Calculated properties

compound & symmetry & theory & volume [Å³ per atom] \\
\hline
Pd$_2$Pt$_{12}$B$_5$ & C2/m & r2SCAN & 13.7 \\
MgPbCdSnTe4 & P2/m & LDA & 28.9 \\